First-principles data

Re(10-10)/FeSn2(110) interface by r2SCAN+rVV10 -> ideal work of separation (W_sep) 3.57 J m-2, shortest interatomic distance across the interface 2.60 angstrom, contact potential difference Φ(Re) − Φ(FeSn2) 0.35 eV
Bi2SbGaTe6, sulfur substituting for tellurium (S_Te) (site 5 of 6) in a sheet, 1/12 substitution by HSE06 (remark: doubtful: the cells may differ in a second way, such as a distortion that only some of them made, so their differences needn't come from the stated change) -> computed largest eigenvalue gap in the neighborhood of the Fermi level 0.949 eV
Gd4Sr3O9 in R3 by r²SCAN (remark: without LO-TO splitting) -> highest Γ-point phonon frequency 640 cm^-1
NaKS in Pnma, potassium antisite on the sodium site (K_Na), optimal growth conditions for forming the defect by r2SCAN with HSE06 band edges -> formation energy with the Fermi level at midgap 0.34 eV